First-principles data

[r²SCAN + SOC] CuScHfS4 in Imma (remark: The undoped crystal's own electrons and holes change the coefficient by 10 μV/K or more up to 10¹⁸ per cm³ at 300 K, up to 10¹⁹ at 600 K and up to 10²⁰ at 900 K, and the second set's often at heavier doping and lower temperature too. Those values, of which some even have their sign reversed, hang on the gap, and on giving electrons and holes the same relaxation time. r2SCAN usually makes a gap too narrow. HSE06 gives these bands a gap of 0.89 eV): undoped a-axis Seebeck coefficient at 300 K = -26 μV/K, undoped a-axis Seebeck coefficient at 600 K = -17 μV/K, undoped a-axis Seebeck coefficient at 900 K = -21 μV/K, undoped b-axis Seebeck coefficient at 300 K = -241 μV/K, undoped b-axis Seebeck coefficient at 600 K = -95 μV/K, undoped b-axis Seebeck coefficient at 900 K = -59 μV/K
[r²SCAN + SOC] Cu2AuAsSe4 in I-42m (remark: The undoped crystal's own electrons and holes change the coefficient by 10 μV/K or more up to 10²¹ per cm³ at 300 K, up to 10²¹ at 600 K and up to 10²¹ at 900 K, and the second set's often at heavier doping and lower temperature too. Those values hang on the overlap, and on giving electrons and holes the same relaxation time. r2SCAN can close a real gap): S (undoped, 300 K) = 24 μV/K, S (undoped, 600 K) = 36 μV/K, S (undoped, 900 K) = 42 μV/K
[HSE06 + SOC] Ba2Cd2As3 in C2/m: intrinsic S(600 K) along the σ_max axis = 61 μV/K, intrinsic S(900 K) along the σ_max axis = 47 μV/K, intrinsic S at T = 600 K along the principal axis with the second-largest σ = -234 μV/K, intrinsic S at T = 900 K along the principal axis with the second-largest σ = -148 μV/K, intrinsic S at T = 600 K along the principal axis with the smallest σ = -274 μV/K, intrinsic S at T = 900 K along the principal axis with the smallest σ = -201 μV/K
[r²SCAN + SOC] Mg6Ge2Si in Immm (remark: The undoped crystal's own electrons and holes change the coefficient by 10 μV/K or more up to 10¹⁹ per cm³ at 600 K and up to 10²⁰ at 900 K, and the second set's often at heavier doping and lower temperature too. Those values, of which some even have their sign reversed, hang on the gap, and on giving electrons and holes the same relaxation time. r2SCAN usually makes a gap too narrow. HSE06 gives these bands a gap of 0.47 eV): undoped a-axis Seebeck coefficient at 300 K = -157 μV/K, undoped a-axis Seebeck coefficient at 600 K = -63 μV/K, undoped a-axis Seebeck coefficient at 900 K = -39 μV/K, undoped b-axis Seebeck coefficient at 300 K = -175 μV/K, undoped b-axis Seebeck coefficient at 600 K = -68 μV/K, undoped b-axis Seebeck coefficient at 900 K = -42 μV/K
[r²SCAN + SOC] Ba2MgBi2 in Cmc21 (remark: The undoped crystal's own electrons and holes change the coefficient by 10 μV/K or more up to 10¹⁸ per cm³ at 600 K and up to 10¹⁹ at 900 K, and the second set's often at heavier doping and lower temperature too. Those values hang on the gap, and on giving electrons and holes the same relaxation time. r2SCAN usually makes a gap too narrow. HSE06 gives these bands a gap of 0.47 eV): S (undoped, 300 K) = -144 μV/K, S (undoped, 600 K) = -101 μV/K, S (undoped, 900 K) = -74 μV/K
[r²SCAN + SOC] C6H4CuN5 in P-1 (remark: The holes are so heavy that they may hop rather than move in bands, which the calculation assumes): intrinsic S(900 K) along the σ_max axis = 23 μV/K, intrinsic S at T = 900 K along the principal axis with the second-largest σ = -401 μV/K, intrinsic S at T = 900 K along the principal axis with the smallest σ = -271 μV/K
[HSE06 + SOC] CaMg2SbAs in P3m1: undoped a-axis Seebeck coefficient at 900 K = -324 μV/K, thermopower S (undoped, c direction, 900 K) = 276 μV/K
[r²SCAN + SOC] Ba4SrAu2O8 in I4/mmm: S (undoped, 900 K) = -589 μV/K